YNiSi3 in Cmmm was studied in DFT-r2SCAN, where its real part of the dielectric constant at a wavelength of 633 nm equals 7.6 and its ε_2 at 633 nm equals 21.